First-principles data

rVV10 run on 1T-PtS2 finished: cell volume V = 57.31 Å³, number of atoms in the cell = 3, volume per atom = 19.10 Å³
r2SCAN run on monoclinic PuCa5N4 [C2/m] finished: cell volume V = 381.8 Å³, number of atoms in the cell = 20, volume per atom = 19.09 Å³
BLYP run on theta-CuAl2 [I4/mcm] finished: cell volume V (Z = 4) = 187.4 Å³
PBE run on tetragonal Cu2NBr [P-4m2] finished: cell volume V (4 atoms) = 66.95 Å³, volume per atom = 16.74 Å³
r2SCAN run on CaMgS2 [R-3m] finished: cell volume V (hexagonal axes) = 242.9 Å³, number of formula units Z = 3
SG4 run on ScInTe2 [R3m] finished: cell volume V (hexagonal axes) = 344.9 Å³, number of formula units Z = 3
B3LYP run on θ-Al13Fe4 [C2/m] finished: cell volume V = 1494 Å³, number of formula units Z = 6
r2SCAN run on CsRbPdBr5Cl [Imm2] finished: cell volume V = 587.6 Å³, number of atoms in the cell = 18